DFT results

LDA predicts that Tl2O (R-3m) has a unit cell volume (hexagonal axes, Z = 6) of 388.2 Å³.
r²SCAN predicts that InThMo2N5 (P4/nmm) has a cell volume (18 atoms) of 234.7 Å³.
PBEsol gives GeSnO4 (F-43m, cubic) a unit cell volume of 596.4 Å³ and a number of formula units Z of 4.
PET-OMat-S (machine-learned potential) gives Cr3GaP (P-42_1m, tetragonal) a unit cell volume of 141.8 Å³ and a number of formula units Z of 2.
PBEsol gives Hf4PtPd (P4/mmm, tetragonal) a unit cell volume (6 atoms) of 113.0 Å³.
WC gives NaLiWO4 (I-4, tetragonal) a conventional cell volume (14 atoms) of 232.5 Å³ and a volume per atom of 16.61 Å³.
r²SCAN+SOC gives NbTi3C2Si2 (Pmm2) a unit cell volume of 110.6 Å³ and a number of formula units Z of 1.
r²SCAN predicts that Li5H4F (R-3m) has a cell volume V (hexagonal axes, Z = 3) of 241.0 Å³ and a volume per atom of 8.033 Å³.
r²SCAN gives Ag2InBSe4 (I-4, tetragonal) a unit cell volume of 375.8 Å³ and a number of atoms in the cell of 16.
rVV10 gives NaLiH6PtO6 (P3, trigonal) a volume of the conventional unit cell (15 atoms) of 125.0 Å³.
PBE+D3(BJ) gives wurtzite zinc telluride (P6_3mc, hexagonal) a conventional cell volume of 114.1 Å³ and a number of atoms in the cell of 4.
HSE06 gives Sr2LaTaO6 (C2/m, monoclinic) a volume of the conventional unit cell (20 atoms) of 302.9 Å³.
rVV10 predicts that ScIn3Se4Te2 (Cm, monoclinic) has a volume of the unit cell of 606.0 Å³, a number of atoms in the cell of 20 and a volume per atom of 30.30 Å³.
PBE gives CoNiSi4 (Pmmn) a unit cell volume of 156.0 Å³ and a number of atoms in the cell of 12.
PBEsol gives SrMgGaAl2 (Imm2) a unit-cell volume (Z = 2) of 223.4 Å³.
MACE-MPA-0 (machine-learned potential) gives BaLaFeNbO6 (I-4) a unit cell volume (Z = 2) of 281.1 Å³ and a volume per atom of 14.05 Å³.
MACE-MPA-0 (machine-learned potential) predicts that InAl3N2As2 (Cm) has a unit cell volume (16 atoms) of 277.7 Å³ and a volume per atom of 17.36 Å³.
PBEsol predicts that BaPtNiAl5 (Imm2, orthorhombic) has a unit cell volume of 300.0 Å³ and a number of atoms in the cell of 16.
rVV10 gives bismuth selenide iodide (P6_3mc, hexagonal) a unit cell volume (Z = 2) of 212.5 Å³.
WC gives zinc-blende ZrC (F-43m) a conventional cell volume of 129.5 Å³ and a number of atoms in the cell of 8.
r²SCAN predicts that BaMn2Sb2 (I4/mmm, tetragonal) has a unit cell volume of 282.1 Å³, a number of formula units Z of 2 and a volume per atom of 28.21 Å³.
PET-OMat-S (machine-learned potential) predicts that TaVC2 (P4/mmm, tetragonal) has a unit cell volume (Z = 1) of 41.18 Å³.
r²SCAN predicts that CoTeSe2 (C2/m, monoclinic) has a unit cell volume (8 atoms) of 175.8 Å³ and a volume per atom of 21.98 Å³.
r²SCAN gives Sr3Zn3SiGe2 (R32, rhombohedral) a unit-cell volume (hexagonal axes) of 659.3 Å³ and a number of atoms in the cell of 27.
RPBE gives DyCuGe (P6_3mc, hexagonal) a unit cell volume of 118.2 Å³ and a number of atoms in the cell of 6.
SevenNet-0 (machine-learned potential) predicts that SbNbO4 (I4_1/a, tetragonal) has a volume of the unit cell of 318.9 Å³, a number of atoms in the cell of 24 and a volume per atom of 13.29 Å³.
PBEsol gives ZrMoSi4 (F222, orthorhombic) a volume of the conventional unit cell (24 atoms) of 352.7 Å³ and a volume per atom of 14.70 Å³.
r²SCAN predicts that MnIr2Ga (Fm-3m, cubic) has a unit cell volume (16 atoms) of 221.8 Å³.
r²SCAN predicts that InMo6Se2S6 (R-3, rhombohedral) has a cell volume (hexagonal axes) of 864.0 Å³ and a number of atoms in the cell of 45.
r²SCAN predicts that Mn2SnSb (P-6m2, hexagonal) has a unit cell volume of 84.36 Å³ and a number of atoms in the cell of 4.
r²SCAN+rVV10 predicts that Ta3Te2 (I4/mmm, tetragonal) has a volume of the conventional unit cell (10 atoms) of 223.4 Å³ and a volume per atom of 22.34 Å³.
r²SCAN gives Mg2Ni3Si Laves phase a conventional cell volume (hexagonal axes) of 232.7 Å³, a number of atoms in the cell of 18 and a volume per atom of 12.93 Å³.